BaGa4Al3 [P4/mmm] by PET-OMat-S (machine-learned potential) => volume of the unit cell (8 atoms) 177.3 Å³
Al₂CuAg [Cm] by DFT (PBEsol) => unit cell volume 117.9 Å³, number of atoms in the cell 8, volume per atom 14.74 Å³
Pb₂SnCs₃I₉ [P3̄m1] by DFT (PBEsol) => unit cell volume 717.8 Å³, number of atoms in the cell 15
HfTiTe4 [P-3m1] by PBE+D3(BJ) => unit cell volume 161.0 Å³, number of atoms in the cell 6
β-GaSe by optB86b-vdW => volume of the conventional unit cell (Z = 4) 200.1 Å³
Rh₂FeCr [Pmmm] by MACE-MPA-0 (machine-learned potential) => volume of the conventional unit cell 52.92 Å³, number of atoms in the cell 4
V₂HfO [Cmmm] by LAK => volume of the unit cell (8 atoms) 109.6 Å³
SiC [Cmmm] by SCAN+rVV10 => volume of the conventional unit cell (Z = 4) 114.9 Å³